Computed values

r2SCAN0 run on fluorite-type SrF2 finished: total magnetic moment = 0.00 μB/formula unit
DFT-r2SCAN run on SrZnSi (P63/mmc) finished: magnetic moment per formula unit = 0.00 μB